According to LDA, YScV2O8 (I-4) (+1.5% biaxial strain parallel to (001), zero out-of-plane strain) has an E_strain of 6.403 meV atom⁻¹ and an average in-plane stress (σ_xx + σ_yy)/2 (tensile > 0) of 6.181 GPa.
At the MACE-MPA-0 (machine-learned potential) level, FeAgO4 (I-4) (+1.6% biaxial strain parallel to (100), zero out-of-plane strain) shows an E_strain of 1.793 meV atom⁻¹ and an average in-plane stress (σ_xx + σ_yy)/2 (tensile > 0) of 1.082 GPa.
At the PET-OMat-S (machine-learned potential) level, Bi2CN2O2 (P-3m1) (biaxial ε_∥ = -2.4%, (10-10) plane) shows an E_strain of 7.726 meV atom⁻¹ and an average in-plane stress (σ_xx + σ_yy)/2 (tensile > 0) of -3.367 GPa.
At the vdW-DF-cx level, ScIn2AlN4 (R-3m) (+3.6% biaxial strain in the (0001) plane, other dimensions held) shows an E_strain of 41.43 meV atom⁻¹ and an average in-plane stress (σ_xx + σ_yy)/2 (tensile > 0) of 14.79 GPa.